Computed values

Q: What does r²SCAN + SOC give for β-cadmium diphosphide (P43212)?
A: The thermopower of the undoped material at 900 K assuming DOS-proportional scattering is -672 μV/K.

Task: estimate the r²SCAN + SOC result for La6BO6N3 (Cmcm) (remark: The undoped crystal's own electrons and holes change the coefficient by 10 μV/K or more up to 10¹⁸ per cm³ at 900 K, and the second set's often at heavier doping and lower temperature too. Those values hang on the gap, and on giving electrons and holes the same relaxation time. r2SCAN usually makes a gap too narrow. HSE06 gives these bands a gap of 2.02 eV).
Answer: thermopower of the undoped material at 900 K assuming DOS-proportional scattering -777 μV/K

Task: estimate the HSE06 + SOC result for rhombohedral bismuth(III) telluride (R-3m).
Answer: thermopower of the undoped material at 300 K assuming DOS-proportional scattering -73 μV/K, thermopower of the undoped material at 600 K assuming DOS-proportional scattering -103 μV/K and thermopower of the undoped material at 900 K assuming DOS-proportional scattering -102 μV/K

Q: What does r²SCAN + SOC give for orthorhombic BaVN2 (Cmce) (remark: The undoped crystal's own electrons and holes change the coefficient by 10 μV/K or more up to 10¹⁸ per cm³ at 300 K, up to 10²⁰ at 600 K and up to 10²¹ at 900 K, and the second set's often at heavier doping and lower temperature too. Those values, of which some even have their sign reversed, hang on the gap, and on giving electrons and holes the same relaxation time. r2SCAN usually makes a gap too narrow)?
A: The thermopower of the undoped material at 300 K assuming DOS-proportional scattering is 497 μV/K, the thermopower of the undoped material at 600 K assuming DOS-proportional scattering is 207 μV/K and the thermopower of the undoped material at 900 K assuming DOS-proportional scattering is 67 μV/K.

Q: What does r²SCAN + SOC give for monoclinic AsS2 (P21)?
A: The thermopower of the undoped material at 900 K assuming DOS-proportional scattering is -478 μV/K.

Task: estimate the r²SCAN + SOC result for zinc-blende indium(III) antimonide (F-43m) (remark: The undoped crystal's own electrons and holes change the coefficient by 10 μV/K or more up to 10¹⁹ per cm³ at 300 K, up to 10¹⁹ at 600 K and up to 10¹⁹ at 900 K, and the second set's often at heavier doping and lower temperature too. Those values, of which some even have their sign reversed, hang on the gap, and on giving electrons and holes the same relaxation time. r2SCAN can close a real gap. HSE06 gives these bands a gap of 0.12 eV).
Answer: thermopower of the undoped material at 300 K assuming DOS-proportional scattering -37 μV/K, thermopower of the undoped material at 600 K assuming DOS-proportional scattering -26 μV/K and thermopower of the undoped material at 900 K assuming DOS-proportional scattering -25 μV/K

Q: What does HSE06 + SOC give for cubic dicopper oxide (Pn-3m)?
A: The thermopower of the undoped material at 900 K assuming DOS-proportional scattering is -894 μV/K.

Task: estimate the HSE06 + SOC result for triclinic PdAu2F6 (P-1).
Answer: thermopower of the undoped material at 900 K assuming DOS-proportional scattering -1040 μV/K

Task: estimate the HSE06 + SOC result for triclinic InSnSe3 (P-1).
Answer: thermopower of the undoped material at 300 K assuming DOS-proportional scattering 14 μV/K, thermopower of the undoped material at 600 K assuming DOS-proportional scattering 14 μV/K and thermopower of the undoped material at 900 K assuming DOS-proportional scattering 11 μV/K

Task: estimate the HSE06 + SOC result for tetragonal LaYZn2As2O2 (P4mm).
Answer: thermopower of the undoped material at 900 K assuming DOS-proportional scattering -542 μV/K

Q: What does r²SCAN + SOC give for BiMgO3 (P21/c)?
A: The thermopower of the undoped material at 900 K assuming DOS-proportional scattering is -705 μV/K.

Task: estimate the HSE06 + SOC result for rhombohedral Zn4TeSe3 (R3m).
Answer: thermopower of the undoped material at 900 K assuming DOS-proportional scattering -662 μV/K

Q: What does r²SCAN + SOC give for cubic mercury thioindate (Fd-3m) (remark: The undoped crystal's own electrons and holes change the coefficient by 10 μV/K or more up to 10¹⁹ per cm³ at 900 K, and the second set's often at heavier doping and lower temperature too. Those values hang on the gap, and on giving electrons and holes the same relaxation time. r2SCAN usually makes a gap too narrow. HSE06 gives these bands a gap of 1.42 eV)?
A: The thermopower of the undoped material at 600 K assuming DOS-proportional scattering is -655 μV/K and the thermopower of the undoped material at 900 K assuming DOS-proportional scattering is -398 μV/K.

Q: What does r²SCAN + SOC give for monoclinic FeAsP (P21/c) (remark: The undoped crystal's own electrons and holes change the coefficient by 10 μV/K or more up to 10¹⁹ per cm³ at 600 K and up to 10²⁰ at 900 K, and the second set's often at heavier doping and lower temperature too. Those values, of which some even have their sign reversed, hang on the gap, and on giving electrons and holes the same relaxation time. r2SCAN usually makes a gap too narrow)?
A: The thermopower of the undoped material at 300 K assuming DOS-proportional scattering is -744 μV/K, the thermopower of the undoped material at 600 K assuming DOS-proportional scattering is -432 μV/K and the thermopower of the undoped material at 900 K assuming DOS-proportional scattering is -310 μV/K.

Q: What does HSE06 + SOC give for orthorhombic Sr3In5 (Cmcm)?
A: The thermopower of the undoped material at 300 K assuming DOS-proportional scattering is 1 μV/K, the thermopower of the undoped material at 600 K assuming DOS-proportional scattering is 5 μV/K and the thermopower of the undoped material at 900 K assuming DOS-proportional scattering is 10 μV/K.

Task: estimate the r²SCAN + SOC result for orthorhombic Ca5Al2P6 (Pbam) (remark: The undoped crystal's own electrons and holes change the coefficient by 10 μV/K or more up to 10¹⁹ per cm³ at 900 K, and the second set's often at heavier doping and lower temperature too. Those values hang on the gap, and on giving electrons and holes the same relaxation time. r2SCAN usually makes a gap too narrow. HSE06 gives these bands a gap of 1.19 eV).
Answer: thermopower of the undoped material at 600 K assuming DOS-proportional scattering -368 μV/K and thermopower of the undoped material at 900 K assuming DOS-proportional scattering -138 μV/K

Q: What does r²SCAN + SOC give for cubic TiRuIrGa (F-43m) (remark: The undoped crystal's own electrons and holes change the coefficient by 10 μV/K or more up to 10¹⁹ per cm³ at 300 K, up to 10²⁰ at 600 K and up to 10²⁰ at 900 K, and the second set's often at heavier doping and lower temperature too. Those values hang on the gap, and on giving electrons and holes the same relaxation time. HSE06 gives these bands a gap of 0.52 eV)?
A: The thermopower of the undoped material at 300 K assuming DOS-proportional scattering is 133 μV/K, the thermopower of the undoped material at 600 K assuming DOS-proportional scattering is 112 μV/K and the thermopower of the undoped material at 900 K assuming DOS-proportional scattering is 99 μV/K.

Q: What does HSE06 + SOC give for CuNbO3 (P21/c)?
A: The thermopower of the undoped material at 900 K assuming DOS-proportional scattering is -980 μV/K.

Q: What does HSE06 + SOC give for orthorhombic AuTe2I (Pmma)?
A: The thermopower of the undoped material at 300 K assuming DOS-proportional scattering is 40 μV/K, the thermopower of the undoped material at 600 K assuming DOS-proportional scattering is 51 μV/K and the thermopower of the undoped material at 900 K assuming DOS-proportional scattering is 52 μV/K.

Q: What does r²SCAN + SOC give for orthorhombic CaNb2O4 (Pbcm)?
A: The thermopower of the undoped material at 900 K assuming DOS-proportional scattering is 778 μV/K.

Task: estimate the r²SCAN + SOC result for Y2Ti2O5S2 (I4/mmm) (remark: The undoped crystal's own electrons and holes change the coefficient by 10 μV/K or more up to 10¹⁸ per cm³ at 900 K, and the second set's often at heavier doping and lower temperature too. Those values hang on the gap, and on giving electrons and holes the same relaxation time. r2SCAN usually makes a gap too narrow. HSE06 gives these bands a gap of 1.91 eV).
Answer: thermopower of the undoped material at 600 K assuming DOS-proportional scattering -46 μV/K and thermopower of the undoped material at 900 K assuming DOS-proportional scattering -218 μV/K

Task: estimate the HSE06 + SOC result for rhombohedral Rb5InPb8 (R-3m).
Answer: thermopower of the undoped material at 300 K assuming DOS-proportional scattering -527 μV/K, thermopower of the undoped material at 600 K assuming DOS-proportional scattering -174 μV/K and thermopower of the undoped material at 900 K assuming DOS-proportional scattering -57 μV/K

Q: What does r²SCAN + SOC give for cubic Laves phase CuBe2 (remark: The undoped crystal's own electrons and holes change the coefficient by 10 μV/K or more up to 10²¹ per cm³ at 300 K, up to 10²¹ at 600 K and up to 10²¹ at 900 K, and the second set's often at heavier doping and lower temperature too. Those values, of which some even have their sign reversed, hang on the overlap, and on giving electrons and holes the same relaxation time. r2SCAN can close a real gap)?
A: The thermopower of the undoped material at 300 K assuming DOS-proportional scattering is -1 μV/K, the thermopower of the undoped material at 600 K assuming DOS-proportional scattering is -3 μV/K and the thermopower of the undoped material at 900 K assuming DOS-proportional scattering is -4 μV/K.

Q: What does r²SCAN + SOC give for orthorhombic Sr2MgBiP (Cmc21) (remark: The undoped crystal's own electrons and holes change the coefficient by 10 μV/K or more up to 10¹⁸ per cm³ at 900 K, and the second set's often at heavier doping and lower temperature too. Those values hang on the gap, and on giving electrons and holes the same relaxation time. r2SCAN usually makes a gap too narrow. HSE06 gives these bands a gap of 0.95 eV)?
A: The thermopower of the undoped material at 600 K assuming DOS-proportional scattering is 139 μV/K and the thermopower of the undoped material at 900 K assuming DOS-proportional scattering is 12 μV/K.